First-principles data

Q: What does r²SCAN+rVV10 give for Sr2OI2 [Ibam]?
A: The hole eff. mass (c direction) is 0.84 m_e, the mh* along a is 1.4 m_e and the hole mass along the b-axis is 3.9 m_e.

Task: estimate the r²SCAN+U+rVV10 result for MoNaCsBr6 [P312].
Answer: basal-plane hole effective mass 4.3 m_e and hole eff. mass (c direction) 5.4 m_e

Q: What does r²SCAN+rVV10 give for InGa2Br8 [C2/m]?
A: The hole mass along the b-axis is 4.0 m_e, the mh at 13° to [100] is 6.0 m_e and the mh at 13° to the (001) plane normal is 37 m_e.

Q: What does r²SCAN+rVV10 give for C6H4BF3N2Se [P-1]?
A: The hole mass 5° off [111] is 2.6 m_e, the mh at 8° to [100] is 5.8 m_e and the hole mass 4° off [01−1] is 30 m_e.

Q: What does r²SCAN+rVV10 give for Ba6N3H2I [P-3m1]?
A: The basal-plane hole effective mass is 1.7 m_e and the hole eff. mass (c direction) is 2.1 m_e.

Task: estimate the r2SCAN meta-GGA result for TcLi8O6 [R-3].
Answer: basal-plane hole effective mass 7.3 m_e and hole eff. mass (c direction) 4.0 m_e

Task: estimate the r²SCAN+rVV10 result for TlNa3K2Cl6 [C2/m].
Answer: hole mass 12° off the c-axis 0.84 m_e, effective mass of holes at 12° to the bc-plane normal 2.4 m_e and hole mass along the b-axis 5.9 m_e

Task: estimate the r²SCAN+rVV10 result for C13H14O5 [P21].
Answer: mh* along a 5.2 m_e and hole mass along the b-axis 14 m_e